Simulation summary

KU₂Se₆ in C2/m by r2SCAN+rVV10 -> ΔEf -1.37 eV atom⁻¹